Calculated properties

alpha-AgGaO2 (R-3m) by r²SCAN+rVV10 → net moment 0.00 μB/formula unit
PuIn₂ (#191) by HISS (remark: not the ground state) → total spin moment 5.50 μB per formula unit
epsilon-FeSi (#198) by revTPSS → net magnetic moment 0.00 μB per formula unit
Ba₅Bi₂O₆I₄ (#12) by r²SCAN+rVV10 → total magnetic moment 0.00 μB per formula unit
Ta₂Co₅AlB₂ (#127) by r2SCAN meta-GGA → net magnetic moment 4.0 μB/formula unit
YGaTe₂ (#164) by r²SCAN+D4 → net magnetic moment per f.u. 0.00 μ_B
Nb₄CrFeB₄ (#83) by OFR2 (remark: another spin order may be lower) → magnetic moment 1.74 μB per formula unit
InF (#70) by r²SCAN+rVV10 → net moment 0.00 μB/formula unit
Tl₂Co₂Ga₂O₉ (#55) by PBE+U → magnetic moment per formula unit 0.19 μB
BaAl₂Se₂S₂ (#70) by HSE06 hybrid DFT → magnetic moment 0.00 μB/formula unit
Hf₃TlC (#221) by r²SCAN+rVV10 → net moment per formula unit 0.00 μB
RaHfO₃ (#221) by r2SCAN meta-GGA → magnetic moment 0.00 μB per formula unit